First-principles data

crystal; space group; theory; result
SrMgCu2Zn; Imm2; r²SCAN; "EFG tensor eigenvalue V_zz for Sr 1.74 ×10²¹ V/m²; η_Q(Sr) 0.43; abs(C_Q) for Sr 12.9 MHz; max. NQR freq. (Sr) 2.11 MHz; EFG tensor eigenvalue V_zz for Mg -0.29 ×10²¹ V/m²; η_Q(Mg) 0.17"
BaCaAu4Bi2; R-3m; r2SCAN+rVV10; "EFG tensor eigenvalue V_zz for Ba 0.03 ×10²¹ V/m²; EFG tensor eigenvalue V_zz for Ca 0.25 ×10²¹ V/m²; η_Q(Ca) 0.00; abs(C_Q) for Ca 0.246 MHz; max. NQR freq. (Ca) 0.053 MHz; EFG tensor eigenvalue V_zz for Bi -18.0 ×10²¹ V/m²"
Tl2Pa3Se8; C2/m; r2SCAN+rVV10; "EFG tensor eigenvalue V_zz for Tl -5.90 ×10²¹ V/m²; η_Q(Tl) 0.66"
C7H6NNaO3S2; P212121; r2SCAN+rVV10; "EFG tensor eigenvalue V_zz for Na 0.71 ×10²¹ V/m²; η_Q(Na) 0.35; abs(C_Q) for Na 1.79 MHz; max. NQR freq. (Na) 0.914 MHz; EFG tensor eigenvalue V_zz for N 6.55 ×10²¹ V/m²; η_Q(N) 0.33"
RbAg2Br2Cl; P21/m; r2SCAN+rVV10; "EFG tensor eigenvalue V_zz for Rb 1.70 ×10²¹ V/m²; η_Q(Rb) 0.86; abs(C_Q) for Rb 5.48 MHz; max. NQR freq. (Rb) 3.06 MHz; EFG tensor eigenvalue V_zz for Ag 4.73 ×10²¹ V/m²; η_Q(Ag) 0.61"
SrLaPt2Ga2; P-3m1; r²SCAN; "EFG tensor eigenvalue V_zz for Sr -5.43 ×10²¹ V/m²; η_Q(Sr) 0.00; abs(C_Q) for Sr 40.0 MHz; max. NQR freq. (Sr) 6.67 MHz; EFG tensor eigenvalue V_zz for La -8.48 ×10²¹ V/m²; η_Q(La) 0.00"
Ag6PbCl8; R-3; r²SCAN; "EFG tensor eigenvalue V_zz for Ag -6.22 ×10²¹ V/m²; η_Q(Ag) 0.59; EFG tensor eigenvalue V_zz for Pb 5.72 ×10²¹ V/m²; η_Q(Pb) 0.00"
Ga2Te2Se; Cc; r2SCAN+rVV10; "EFG tensor eigenvalue V_zz for Se -21.1 ×10²¹ V/m²; η_Q(Se) 0.13"
Sr2ZnAs2; Ibam; r2SCAN+rVV10; "EFG tensor eigenvalue V_zz for Sr -2.33 ×10²¹ V/m²; η_Q(Sr) 0.61; abs(C_Q) for Sr 17.2 MHz; max. NQR freq. (Sr) 2.78 MHz; EFG tensor eigenvalue V_zz for Zn 0.53 ×10²¹ V/m²; η_Q(Zn) 0.11"
La6MgIn5; Cmmm; r²SCAN; "EFG tensor eigenvalue V_zz for Mg -0.15 ×10²¹ V/m²; η_Q(Mg) 0.42; abs(C_Q) for Mg 0.732 MHz; max. NQR freq. (Mg) 0.213 MHz"
Sc4AsTeSe2; P2/m; r²SCAN; "EFG tensor eigenvalue V_zz for As 0.19 ×10²¹ V/m²; η_Q(As) 0.59; abs(C_Q) for As 1.46 MHz; max. NQR freq. (As) 0.769 MHz; EFG tensor eigenvalue V_zz for Te 2.76 ×10²¹ V/m²; η_Q(Te) 0.12"
KBiCuBr5; C2/c; r2SCAN+rVV10; "EFG tensor eigenvalue V_zz for K 1.85 ×10²¹ V/m²; η_Q(K) 0.34; abs(C_Q) for K 2.70 MHz; max. NQR freq. (K) 1.37 MHz; EFG tensor eigenvalue V_zz for Bi 17.3 ×10²¹ V/m²; η_Q(Bi) 0.19"